First-principles data

formula & case & functional & remark & result \\
\hline
oxygen interstitial at the PtSi(110)/Si(111) interface & 1.3 × 10¹⁴ atoms per square centimeter & hybrid DFT (HSE06) & another sort of site lies lower; a lone dopant may differ; an idealized interface; the same calculation in r2SCAN failed its lab check & electron barrier height 0.48 eV; p-type SBH 0.67 eV \\
ZrGe2 on c-BN(001) & - & r2SCAN with HSE06 band edges & this method failed its lab check & n-type Schottky barrier 2.93 eV; p-type Schottky barrier 2.86 eV \\
Y3Au2/Ge(110) & - & r2SCAN with HSE06 band edges & this method failed its lab check & n-type Schottky barrier 0.37 eV; p-type Schottky barrier 0.28 eV \\
CdCl2(0001) (R-3m) with a TmMg(111) (Pm-3m) overlayer & - & r2SCAN+rVV10 with HSE06 band edges & this method failed a lab check: a barrier's change between two metals on one substrate; 4f levels left out & n-type Schottky barrier 0.702 eV; p-type Schottky barrier 4.16 eV \\
Au3Cu/GaAs(110) & - & r2SCAN with HSE06 band edges & this method failed its lab check & n-type Schottky barrier 0.84 eV; p-type Schottky barrier 0.39 eV \\
Zr3GeO8(101) (I-42m) with a Cr2AlC(0001) (P6_3/mmc) overlayer & - & r2SCAN+rVV10 with HSE06 band edges & this method failed a lab check: a barrier's change between two metals on one substrate & n-type Schottky barrier 1.31 eV; p-type Schottky barrier 4.41 eV \\
Sc5Pb3/ZnO(0001) & - & r2SCAN with HSE06 band edges & this method failed its lab check & n-type Schottky barrier -0.91 eV; p-type Schottky barrier 3.41 eV \\
a-B2Ti2O7/GaN & - & r2SCAN with hybrid band edges & a learned potential made the glass; this method failed a lab check: barrier for electrons & electron barrier from GaN into B2Ti2O7 1.411 eV \\
I-43d Cu15Si4(100) on P63/mmc LiO(10-12) & - & r2SCAN+rVV10 with HSE06 band edges & this method failed a lab check: a barrier's change between two metals on one substrate & n-type Schottky barrier 1.85 eV; p-type Schottky barrier 2.51 eV \\
Mg3La/SiGe(110) & - & r2SCAN with HSE06 band edges & this method failed its lab check & n-type Schottky barrier 0.72 eV; p-type Schottky barrier 0.31 eV \\
1L-PtS2 contacted by VSe2 & - & r2SCAN+rVV10 with HSE06 band edges & this method failed a lab check: a barrier's change between two contacts, against spectra & n-type Schottky barrier 0.956 eV; p-type Schottky barrier 1.695 eV \\
interface between Ag(001) and TeO2(101) & - & r2SCAN+rVV10 with HSE06 band edges & - & n-type Schottky barrier 1.32 eV \\